Within r2SCAN+rVV10, C5H9N2O8Yb [C2221] is found to have a gap slope with pressure of 29.7 meV/GPa, a calculated gap slope with log volume of -1.33 eV, a calculated least direct gap slope with log volume of -1.26 eV and a hydrostatic bulk modulus of 44.9 GPa. Sb2TeS2 [R-3m] was studied in r2SCAN+rVV10, where its gap slope with pressure equals -71.4 meV/GPa, its calculated gap slope with log volume equals 2.21 eV, its calculated least direct gap slope with log volume equals 2.15 eV and its hydrostatic bulk modulus equals 30.9 GPa. Within r²SCAN, CaGaSbO5 [C2/c] is found to have a gap slope with pressure of 70.3 meV/GPa, a calculated gap slope with log volume of -7.37 eV, a calculated least direct gap slope with log volume of -7.37 eV and a hydrostatic bulk modulus of 105 GPa. Co3Mn3Ti2O16 [Cm] was studied in r2SCAN+U, where its gap slope with pressure equals -11.4 meV/GPa, its calculated gap slope with log volume equals 1.72 eV, its calculated least direct gap slope with log volume equals 1.66 eV, its log moment slope with log volume equals 0.68 and its hydrostatic bulk modulus equals 151 GPa. Within r²SCAN, Ag2BeSiSe4 [I-4] is found to have a gap slope with pressure of 52.6 meV/GPa, a calculated gap slope with log volume of -3.25 eV, a calculated least direct gap slope with log volume of -3.25 eV and a hydrostatic bulk modulus of 61.8 GPa. Within r2SCAN+rVV10, Ba2InAsO [P2_1/m] is found to have a gap slope with pressure of -7.8 meV/GPa, a calculated gap slope with log volume of 0.35 eV, a calculated least direct gap slope with log volume of 0.44 eV and a hydrostatic bulk modulus of 44.5 GPa. Within r²SCAN, Cd3BeS4 [P-43m] is found to have a gap slope with pressure of 43.2 meV/GPa, a calculated gap slope with log volume of -2.94 eV, a calculated least direct gap slope with log volume of -3.25 eV and a hydrostatic bulk modulus of 68.0 GPa. Within r²SCAN, half-Heusler LiAlGe is found to have a gap slope with pressure of -19.3 meV/GPa, a calculated gap slope with log volume of 1.21 eV, a calculated least direct gap slope with log volume of -8.31 eV and a hydrostatic bulk modulus of 62.4 GPa. Within r²SCAN, Sr4PdO6 [R-3c] is found to have a gap slope with pressure of 3.8 meV/GPa, a calculated gap slope with log volume of -0.39 eV, a calculated least direct gap slope with log volume of -0.39 eV and a hydrostatic bulk modulus of 103 GPa. Within r²SCAN, Ba2ScAlO5 [Cm] is found to have a gap slope with pressure of 29.9 meV/GPa, a calculated gap slope with log volume of -2.48 eV, a calculated least direct gap slope with log volume of -2.48 eV and a hydrostatic bulk modulus of 82.7 GPa. inverse trirutile Cr2WO6 [P4_2/mnm] was studied in r2SCAN+U, where its gap slope with pressure equals -10.0 meV/GPa, its calculated gap slope with log volume equals 2.33 eV, its calculated least direct gap slope with log volume equals 2.32 eV, its log moment slope with log volume equals 0.25 and its hydrostatic bulk modulus equals 233 GPa. Within r2SCAN+U, CoFeF4 [Pnc2] is found to have a gap slope with pressure of -12.1 meV/GPa, a calculated gap slope with log volume of 1.24 eV, a calculated least direct gap slope with log volume of 1.24 eV, a log moment slope with log volume of 0.05 and a hydrostatic bulk modulus of 102 GPa. GePO3F [P2_1/c] was studied in r2SCAN+rVV10, where its gap slope with pressure equals -88.5 meV/GPa, its calculated gap slope with log volume equals 1.51 eV, its calculated least direct gap slope with log volume equals 1.51 eV and its hydrostatic bulk modulus equals 17.0 GPa. Ca2MnAs2 [Cmc2_1] was studied in r²SCAN, where its gap slope with pressure equals -33.8 meV/GPa, its calculated gap slope with log volume equals 1.69 eV, its calculated least direct gap slope with log volume equals 1.70 eV, its log moment slope with log volume equals 0.19 and its hydrostatic bulk modulus equals 50.1 GPa. Within r²SCAN, barium closo-dodecaborate [P31c] is found to have a gap slope with pressure of 70.9 meV/GPa, a calculated gap slope with log volume of -1.29 eV, a calculated least direct gap slope with log volume of -1.34 eV and a hydrostatic bulk modulus of 18.2 GPa. Within r²SCAN, SrPtO3 [Cmcm] is found to have a gap slope with pressure of 10.2 meV/GPa, a calculated gap slope with log volume of -1.64 eV, a calculated least direct gap slope with log volume of -1.59 eV and a hydrostatic bulk modulus of 161 GPa.